r2SCAN meta-GGA run on TbMnGe in Pnma finished: largest sphere-integrated spin magnetic moment (4f moments omitted) = 3.85 μ_B, min E(other magnetic orders) − min E(altermagnetic orders) = -36 meV per magnetic atom